First-principles data

With r2SCAN, we obtain for Al2Te2IBr (Cm) a dimensionless Fröhlich hole–LO-phonon coupling strength of 1.4 and a Fröhlich coupling constant α_e of 1.1.